Simulation summary

At the DFT (r2SCAN) level, Ca<sub>2</sub>Cu<sub>2</sub>Sn [Cmmm, orthorhombic] (in the Y<sub>2</sub>Cu<sub>2</sub>Sn lattice) shows a lowest optical phonon at the zone centre (negative if imaginary) of 91.69 cm⁻¹.